Simulation summary

* orthorhombic Si6 Ti1 Zr2 (Cmcm), temperature: 1600: PET-MAD, by classical dynamics at 300 K linear CTE at 300 K (MD, universal potential) 11.0 ppm/°C